When Al₃B₅N₈ [Pm, #6] is calculated with rev-vdW-DF2, the cell volume V (16 atoms) is 170.6 Å³.

We ran optB88-vdW on K₂NaLiTe₂ [P4̄m2, #115] and found that its cell volume V is 193.6 Å³ and its number of formula units Z is 1.

We ran r²SCAN+rVV10 on Ti2CSb2 [P-3m1] and found that its cell volume V is 92.55 Å³ and its number of atoms in the cell is 5.

We ran PET-OMAD-S (machine-learned potential) on Nb₂Ti₃Si₄ [P2₁/c, #14] and found that its cell volume V is 267.5 Å³ and its number of formula units Z is 2.

When palladium (Pd) [Fm3̄m, #225] is calculated with DFT-LDA, the cell volume V is 56.24 Å³, the number of atoms in the cell is 4 and the volume per atom is 14.06 Å³.

When Cd₃SnS₂Te₂ [Pmm2, #25] is calculated with GGA-PBEsol, the cell volume V is 193.6 Å³ and the number of formula units Z is 1.

When LaPdZnSi2 [I-4m2] is calculated with optB88-vdW, the cell volume V (Z = 2) is 187.1 Å³.

When Ta₂MoSi [P4₂/mmc, #131] is calculated with PET-OMAD-S (machine-learned potential), the cell volume V (8 atoms) is 124.7 Å³.

We ran r²SCAN on Pd₆In₃Hf₂Ga [Cmmm, #65] and found that its cell volume V is 415.1 Å³ and its number of formula units Z is 2.

When TlBiS2 [R-3m] is calculated with GGA-PBE, the cell volume V (hexagonal axes) is 334.4 Å³, the number of formula units Z is 3 and the volume per atom is 27.86 Å³.

We ran GGA-PBEsol on Ca₂MgPAs [Cmc2₁, #36] and found that its cell volume V (20 atoms) is 477.6 Å³ and its volume per atom is 23.88 Å³.

We ran SevenNet-0 (machine-learned potential) on ScPt₂Zn [I4̄m2, #119] and found that its cell volume V is 128.4 Å³ and its number of formula units Z is 2.

We ran r²SCAN+rVV10 on NaBe₂As₂ [Pnma, #62] and found that its cell volume V is 331.4 Å³ and its number of formula units Z is 4.

When tungsten disulphide (WS₂) [Pmn2₁, #31] is calculated with PBE+D3(BJ), the cell volume V (12 atoms) is 213.2 Å³.

We ran DFT-LDA on Ge₂SSe [P2₁/m, #11] and found that its cell volume V is 160.8 Å³, its number of formula units Z is 2 and its volume per atom is 20.10 Å³.

We ran r²SCAN on Zr₈Sn₃SiGe₄ [Cm, #8] and found that its cell volume V is 647.8 Å³ and its number of formula units Z is 2.

We ran MACE-MPA-0 (machine-learned potential) on Cr₂TiS₄ [C2/m, #12] and found that its cell volume V (14 atoms) is 238.9 Å³.

We ran MACE-MPA-0 (machine-learned potential) on Ga₄BAs₄Sb [R3m, #160] and found that its cell volume V (hexagonal axes, Z = 3) is 685.4 Å³.

We ran GGA-PBEsol on TaVSe₅ [I4mm, #107] and found that its cell volume V (14 atoms) is 506.7 Å³.

When Cd₆SeTe₃S₂ [C2, #5] is calculated with GGA-PBEsol, the cell volume V is 574.9 Å³, the number of formula units Z is 2 and the volume per atom is 23.95 Å³.

When GeBi₃SbTe₇ [P3m1, #156] is calculated with rev-vdW-DF2, the cell volume V is 395.0 Å³, the number of formula units Z is 1 and the volume per atom is 32.91 Å³.

We ran GGA-PBEsol on α-Sr₂CrO₄ and found that its cell volume V is 176.2 Å³ and its number of atoms in the cell is 14.

We ran optB88-vdW on Mo₃ReS₅Se₃ [P3m1, #156] and found that its cell volume V is 233.7 Å³ and its number of formula units Z is 1.

We ran r²SCAN+SOC on SrCaPt₂Al₆ [Amm2, #38] and found that its cell volume V is 403.4 Å³, its number of atoms in the cell is 20 and its volume per atom is 20.17 Å³.